Calculated properties

Compound; Symmetry; Method; Average ion-clamped dielectric constant
chalcopyrite ZnSnN2; -; r²SCAN; 8.26
calcium tin sulfide (Ca4SnS5); I4/mmm; r²SCAN; 8.47
ordered CdTe0.25Se0.75; R3m; r2SCAN+rVV10 and r2SCAN; 6.95